Simulation summary

crystal  symmetry  case  functional  result
InSnSb  F-43m  -  HSE06  lowest optical-branch frequency at the BZ center (negative for an imaginary mode) 56.17 1/cm
GeV<sub>3</sub>C<sub>3</sub>Sn  No. 38  -  HSE06  lowest optical-branch frequency at the BZ center (negative for an imaginary mode) 55.75 1/cm
W4Se5Te3  P3m1  +1% uniaxial strain along [1-100]  r²SCAN+rVV10  lowest optical-branch frequency at the BZ center (negative for an imaginary mode) 14.26 1/cm
Y<sub>2</sub>CBr<sub>2</sub>  No. 166  strained +1.2% in shear between [11-20] and [0001]  HSE06+D3  lowest optical-branch frequency at the BZ center (negative for an imaginary mode) 77.63 1/cm
PbNi<sub>2</sub>Pt  No. 119  lattice parameters set to PtNi<sub>2</sub>Ga values  MACE-MPA-0 (machine-learned potential)  lowest optical-branch frequency at the BZ center (negative for an imaginary mode) 166.9 1/cm
InZr<sub>2</sub>S  No. 160  -  PBEsol  lowest optical-branch frequency at the BZ center (negative for an imaginary mode) 84.78 1/cm; ρ<sub>ab</sub> (phonon-limited, 300 K) 28.10 μΩ cm; phonon-limited electrical resistivity ρ<sub>c</sub> at 300 K 92.21 μΩ cm; electron-phonon coupling constant λ 0.393; electronic mean free path ℓ at 300 K 4.866 nm
gamma′-Co<sub>3</sub>Ti  -  (110)-plane biaxial strain: +2.4%  PET-OMat-S (machine-learned potential)  lowest optical-branch frequency at the BZ center (negative for an imaginary mode) 151.2 1/cm
manganese metasilicate  No. 148  -  PBEsol  lowest optical-branch frequency at the BZ center (negative for an imaginary mode) 169.6 1/cm
CaIr<sub>2</sub>SiSn  No. 107  -  PET-OMAD-S (machine-learned potential)  lowest optical-branch frequency at the BZ center (negative for an imaginary mode) 110.7 1/cm
ordered ZrTaAl<sub>0.75</sub>Ga<sub>0.25</sub>  No. 38  -  PET-OMAD-S (machine-learned potential)  lowest optical-branch frequency at the BZ center (negative for an imaginary mode) 41.77 1/cm
Mg4O3F2  C2/m  -  PET-OMAD-S (machine-learned potential)  lowest optical-branch frequency at the BZ center (negative for an imaginary mode) 191.9 1/cm; mean phonon thermal conductivity κ<sub>ph</sub> at a temperature of 300 K 11.26 W/m·K; mean κ<sub>lat</sub> of the monoisotopic crystal at T = 300 K 11.49 W/m·K
Mg4LaAg  P4/mmm  on the lattice of Mg4ScAg  MACE-MPA-0 (machine-learned potential)  lowest optical-branch frequency at the BZ center (negative for an imaginary mode) 65.37 1/cm